DFT-HSE06 run on FePtPdNi in R3m, (11-20) slab, 4.0 Å thick finished: theoretical band gap = 0.0 eV
DFT-HSE06 run on K2Sc2ZrSe6 in C2/m finished: theoretical band gap = 1.9 eV
DFT-HSE06 run on Cs2PbClI4Br in I4mm (remark: doubtful) finished: theoretical band gap = 0.5 eV
DFT-HSE06 run on ordered CdSn0.5Ge0.5O3 in R3 finished: theoretical band gap = 3.0 eV
DFT-HSE06 run on MoPt2Ag in P4/mmm, (110) surface, 5.9 Å film finished: theoretical band gap = 0.0 eV
PBEsol+DMFT run on MoCoGe in Pnma, at 6 GPa finished: theoretical band gap = 0.0 eV
DFT-HSE06 run on Li3ScU2Se6 in C2/m finished: theoretical band gap = 0.6 eV
DFT-HSE06 run on Li2Sr2UTe5 in C2/m finished: theoretical band gap = 1.5 eV
DFT-HSE06 run on Ba2Pt3SbO12 in R-3m finished: theoretical band gap = 0.0 eV
DFT-r2SCAN run on Hf2TiRh9 in P4/mmm finished: theoretical band gap = 0.0 eV
DFT-HSE06 run on Ag3CuAl2 in P4mm, (110) slab, 4.3 Å thick finished: theoretical band gap = 0.0 eV
r²SCAN+rVV10 run on TlIn4Cl5 in I4/m finished: theoretical band gap = 1.5 eV